1. Ga2InTe3 in C2/m: PBEsol+D3(BJ) volume of the conventional unit cell (24 atoms) 714.2 Å³, volume per atom 29.76 Å³
2. MnRu5 in P2/m: PET-OMat-S (machine-learned potential) volume of the conventional unit cell (Z = 1) 81.26 Å³
3. O9Si4Sr in P-6c2: HSE06 volume of the conventional unit cell (28 atoms) 333.5 Å³
4. BeKO4P in P63: r2SCAN volume of the conventional unit cell (Z = 2) 172.2 Å³